Calculated properties

Q: What does DFT-r2SCAN give for Ag3 S8 Te1 Y3 (space group R-3m, #166)?
A: The B_0 is 60 GPa.

Q: What does DFT-r2SCAN give for Au1 Fe4 Ti1 (space group F-43m, #216)?
A: The electronic density of states at the Fermi level N(E_F) is 0.47 per eV per atom.

Task: estimate the DFT-r2SCAN result for Ag4 Ca2 In3 (space group P-3m1, #164).
Answer: mean Bader basin volume V_Bader of Ca 13.6 Å^3, mean Bader basin volume V_Bader of Ag 24.0 Å^3 and mean Bader basin volume V_Bader of In 25.1 Å^3

Q: What does DFT-r2SCAN give for Ca1 O8 S2 Sr1 (space group R-3, #148) (+0.8% [0001] uniaxial strain)?
A: The calculated direct band gap is 6.952 eV.

Task: estimate the r2SCAN with HSE06 band edges result for K on Ba's site in BaTiO3 (space group C2221) (site 8c at 0.01 0.33 0.1, in the growth that favours it most).
Answer: defect formation energy at mid-gap 0.07 eV

Task: estimate the DFT-r2SCAN result for CaAg2In5 (space group Immm).
Answer: CIELAB lightness L* 89, a* 1, b* 3 and CIELAB chroma C* 3

Task: estimate the DFT-r2SCAN result for Np1 O12 Tl2 U3 (space group R-3m, #166).
Answer: calculated band gap 0.53 eV

Q: What does DFT-r2SCAN give for Ba2 Ga6 Pt1 Rh1 (space group R-3m, #166)?
A: The interband ε_2 at 3 eV is 13 and the interband ε_2 at 5 eV is 5.9.

Task: estimate the DFT-r2SCAN result for Mn3 Ni1 Rh4 (space group Pmmm, #47).
Answer: resistivity × MFP, worst axis 10.8 ×10⁻¹⁶ Ω m² and spin polarization of the current -6 %

Task: estimate the DFT-r2SCAN result for TiNb4In (space group Cmmm).
Answer: current spin polarisation (positive for majority spin) 0.00 %, minimum plasma frequency over all directions 3.11 eV, maximum directional plasma frequency ω_p,max 5.19 eV, resistivity × mean free path (ρλ) 12.6 10⁻¹⁶ Ω m², ρ_0λ along the optimal transport axis 8.0 10⁻¹⁶ Ω m² and resistivity times electron mean free path along the axis where the product is largest 20.7 10⁻¹⁶ Ω m²

Task: estimate the DFT-r2SCAN result for La1 Zn1 (space group Pmma, #51).
Answer: absorption cross section per unit volume of a small sphere in water from 400 to 700 nm 18 μm²/μm³ and absorption cross section per unit volume of a small sphere in water from 700 to 1350 nm 4.7 μm²/μm³

Q: What does DFT-r2SCAN give for Ag1 Si2 Sr2 (space group C2/m, #12)?
A: The Ag 4d orbital occupancy per atom is 9.8, the Ag 4d-band center vs. E_F (occupied states) is -5.15 eV, the Si 3p orbital occupancy per atom is 3.7 and the Si 3p-band center vs. E_F (occupied states) is -2.00 eV.

Task: estimate the DFT-r2SCAN result for F8 Te1 Zn2 (space group C2/m, #12).
Answer: convex hull distance ΔE_hull 130 meV/atom, atomization energy per atom 3.41 eV atom⁻¹, ρ_calc 4.73 g/cm^3 and formation energy per atom including spin-orbit coupling -2.289 eV atom⁻¹

Task: estimate the DFT-r2SCAN result for Ca2 Pd2 Sn1 (space group Fdd2, #43).
Answer: interband ε_2 at 3 eV 7.4 and interband ε_2 at 5 eV 5.4

Q: What does DFT-r2SCAN give for Ac1 Ca1 O6 Os1 (space group P312, #149)?
A: The calculated insulating-spin bandgap is 1.70 eV.

Task: estimate the DFT-r2SCAN result for In8Ge2Sb4SeS (space group Amm2).
Answer: ρ_calc 5.390 g/cm^3, mean NN distance 2.691 angstrom, unit cell dimension a 8.977 angstrom, unit-cell parameter b 8.969 angstrom, lattice parameter c 12.72 angstrom and average distance from Se to its 4 nearest neighbors 2.786 angstrom

Task: estimate the DFT-r2SCAN result for Yb5Pb3 (space group P63/mcm).
Answer: reflectance at 450 nm 47 %, reflectance at 550 nm 47 %, reflectance at 633 nm 45 % and reflectance at 650 nm 46 %

Task: estimate the r2SCAN with HSE06 band edges result for a Ba_{Au} center in Au3 Sb4 Y3 (space group I-43d, #220) (growth conditions giving the lowest defect formation energy) (remark: further charges may be stable).
Answer: defect formation energy at mid-gap 6.30 eV

Q: What does DFT-r2SCAN give for Hf3 Sc2 Zn2 (space group R3m, #160)?
A: The electronic density of states at the Fermi level N(E_F) is 0.49 per eV per atom.

Q: What does DFT (LDA) give for La1 Ni1 Sb1 (space group F-43m, #216)?
A: The c44 is 24.45 GPa, the ν_H is 0.310, the polycrystalline longitudinal sound velocity is 4.399 km/s, the S-wave velocity of the polycrystalline material is 2.309 km/s and the θ_D from elastic constants is 272.3 K.

Q: What does r2SCAN with HSE06 band edges give for a V_{K} center in Cd1 K2 O2 (space group Pbcn, #60) (remark: further charges may be stable)?
A: The E_ZPL (electron capture, initial charge 0) is 1.69 eV, the lattice relaxation energy for electron capture by the 0 charge state is 0.66 eV, the mean phonon energy E_ph for capture of an electron by the 0 charge state is 46 meV, the lower-bound estimate of the Huang–Rhys parameter S for electron trapping in charge state 0 is 14.3, the classical electron capture barrier for charge state 0 is 0.41 eV and the emission peak energy for radiative electron capture in charge state 0 is 1.03 eV.

Q: What does r2SCAN+rVV10 give for the B1 magnesium oxide (100)/B3 aluminum antimonide (100) interface, coincidence cell 2?
A: The interfacial work of separation is 0.669 J m-2, the minimum interfacial distance is 1.85 angstrom and the interface dipole Δ is -2.44 eV.

Q: What does r2SCAN+rVV10 give for O1 Po1 Th1 (space group P4/nmm, #129)?
A: The m_e* (∥ ab) is 0.33 mₑ and the electron mass parallel to the c-axis is 11 mₑ.

Q: What does r2SCAN+U+rVV10 give for I7 Mn3 Se1 (space group P3m1, #156)?
A: The principal EFG component V_zz at the Mn site is -0.35 ×10²¹ V/m², the EFG asymmetry parameter η at the Mn site is 0.54, the modulus of the manganese nuclear quadrupole coupling e²Qq/h is 2.82 MHz, the highest Mn NQR frequency is 0.804 MHz, the principal EFG component V_zz at the Se site is 6.78 ×10²¹ V/m² and the EFG asymmetry parameter η at the Se site is 0.00.